DFT results

- InVO4-V, p-type conduction: HSE06 + spin-orbit coupling maximum S²σ/τ at room temperature 14 ×10¹⁰ W/(m K² s), maximum S²σ/τ at 600 K 30 ×10¹⁰ W/(m K² s), maximum S²σ/τ at 900 K 39 ×10¹⁰ W/(m K² s)
- hexagonal Y(ClO4)3 in P6_3/m: r²SCAN shear modulus 14.1 GPa, elastic modulus 37.4 GPa, Poisson ratio 0.32, crystallographic density Dx 2.97 g/cc, K 31.7 GPa, universal elastic anisotropy (AU) 0.64
- tetragonal Zr3SiO8 in I-42m, Si on the Zr site, 4d position, fractional coordinates 0, 0.5, 0.25, optimal growth conditions for forming this defect: r2SCAN with HSE06 band edges defect formation energy at the valence band maximum (q = 0) 1.44 eV
- orthorhombic LaMnNi4 in Cmmm: r²SCAN ρ × λ (worst axis) 15.7 ×10⁻¹⁶ Ω m², charge-current spin polarization Pj 16 %
- tetragonal MgTi2V in P4/mmm: r²SCAN slope of ln(magnetic moment) vs. ln(volume) 1.45, K 81.7 GPa
- tetragonal CaLa2Au3 in P4/mmm: r²SCAN real part of the relative permittivity at 633 nm -8.4, imaginary part of the dielectric function at 633 nm 13
- monoclinic Li2CaI4 in C2/m: r2SCAN+D3(BJ)-ATM volume 35.8 Å³ per atom
- tetragonal CaY2InO in P4/mmm: HSE lowest ω_opt(Γ) (< 0 if imaginary) 113.0 cm^-1